DFT results

[DFT (r2SCAN)] monoclinic Ge1 La2 N1 Ni1 (#11): volume = 20.9 Å³/atom
[r2SCAN+rVV10] 58.7Ta2O5-28.6SiO2-12.7GeO2 glass (mol%) (remark: a learned potential made the glass): Born effective charge averaged over Ge atoms = 3.88 e, Born effective charge averaged over O atoms = -2.29 e, Born effective charge averaged over Si atoms = 3.92 e, Born effective charge averaged over Ta atoms = 5.96 e
[r2SCAN+U] monoclinic Hg1 O4 Pu1 (#14): ⟨q_Bader⟩(Hg) = 1.07 e, ⟨q_Bader⟩(Pu) = 2.72 e, ⟨q_Bader⟩(O) = -0.95 e
[DFT (r2SCAN)] trigonal B1 Pd1 (#164): volume = 11.0 Å³/atom
[r2SCAN+rVV10] CsSnSe3 (P-1), (100) surface, ending in Se over CsSnSe: ESS − EV (filled surface states) = 0.14 eV, average surface stress (fxx + fyy)/2 (positive in tension) = 0.2 N/m
[r2SCAN + spin-orbit coupling] monoclinic Ag2 S5 Sr2 Zr1 (#12) (remark: The undoped crystal's own electrons and holes change the coefficient by 10 μV/K or more up to 10¹⁸ per cm³ at 600 K and up to 10¹⁹ at 900 K, and the second set's often at heavier doping and lower temperature too. Those values, of which some even have their sign reversed, hang on the gap, and on giving electrons and holes the same relaxation time. r2SCAN usually makes a gap too narrow. HSE06 gives these bands a gap of 1.16 eV): S (undoped, 300 K) = -78 μV/K, S (undoped, 600 K) = -89 μV/K, S (undoped, 900 K) = -111 μV/K
[r2SCAN+rVV10 with HSE06 band edges] hexagonal Rb2 Se2 (#189), Br at the Se position, site 4h at 1/3 2/3 0.2 (remark: further charges may be stable): number of singly occupied orbitals in the 0 charge state = 1, number of singly occupied orbitals in the -1 charge state = 0.00
[DFT (r2SCAN)] orthorhombic Hf3 Mn4 P4 (#71): dNN(Mn–P) = 2.31 Å, dNN(Hf–P) = 2.68 Å
[DFT (r2SCAN)] orthorhombic Au1 O2 Sr1 (#51): calculated SOC-corrected band gap = 0.00 eV
[DFT (r2SCAN)] hexagonal Ga2 Y1 (#191), dilute-limit Ti incorporation: Y-site substitutional solution enthalpy of Ti = -0.06 eV, E_sol(Ti_Y) at the solubility limit = 1.30 eV, relaxation volume of Ti on the Y site = -10.5 Å^3, Ti–vacancy binding energy for Ti on the Y site = 0.21 eV
[r2SCAN+rVV10] monoclinic Hf2 S6 Zr1 (#12): layer exfoliation energy = 16.1 meV Å⁻², E_exf = 62 meV/atom, E_exf (lower-energy stacking) = 17.9 meV Å⁻²
[DFT (r2SCAN)] monoclinic ordered Mg0.5Zn0.5Zr (#8): real part of the dielectric constant at a wavelength of 633 nm = -0.55, imaginary part of the dielectric constant at a wavelength of 633 nm = 24
[MACE-MPA-0 (machine-learned potential)] tetragonal As2 In4 N1 P1 (#115): K0 = 69 GPa
[DFT (r2SCAN)] orthorhombic Cu3 Sc2 (#43): C_abs/V of a small sphere in water (400–700 nm) = 25 μm²/μm³, C_abs/V of a small sphere in water (700–1350 nm) = 4.2 μm²/μm³
[HSE06 + spin-orbit coupling] CdIn4As4S (R3m), holes: Seebeck coefficient α for a doping density of 1e+18/cm³ at 600 K = 369 μV/K, Seebeck coefficient α for a doping density of 1e+19/cm³ at 600 K = 259 μV/K, Seebeck coefficient α for a doping density of 1e+20/cm³ at 600 K = 123 μV/K, Seebeck coefficient α for a doping density of 1e+21/cm³ at 600 K = 53 μV/K
[r2SCAN+rVV10] Ge2SeS (R3m): formation enthalpy = -0.17 eV atom⁻¹